DFT results

orthorhombic Ni3O4 (Cmmm) by r²SCAN+U+rVV10 => total spin moment per formula unit 0.00 μB